First-principles data

Calculations on Rb2HgSe2 (I4/mmm) with r²SCAN yield a lowest zone-center optical phonon frequency (negative if imaginary) of 11.68 cm-1.
Calculations on MgIrLi2 (F-43m) with PET-MAD-S 1.6 (machine-learned potential) yield a bulk modulus of 68 GPa.
Calculations on bcc elemental sodium(111) surface (t_film = 19.3 Å) with r²SCAN+D3(BJ) (remark: doubtful) yield a density of states N(E) averaged over approximately EF ± 0.2 eV of 0.556 states/eV per atom.
With r²SCAN, we obtain for scandium diboride/InAlP2 (110) an interfacial energy of 0.80 J/m2.